Task: estimate the hybrid DFT (HSE06) result for Ca3Cd3PdO8 (R-3m).
Answer: theoretical VBM–CBM gap 3.10 eV

Task: estimate the r²SCAN+SOC result for Cr2Pd3Pt5 (Pm) (remark: not the ground state).
Answer: theoretical VBM–CBM gap 0.00 eV

Task: estimate the hybrid DFT (HSE06) result for CsCoF6 (C2/m).
Answer: theoretical VBM–CBM gap 3.07 eV

Q: What does hybrid DFT (HSE06) give for erbium iron garnet (Er3Fe5O12) (remark: 4f levels left out)?
A: The theoretical VBM–CBM gap is 3.19 eV.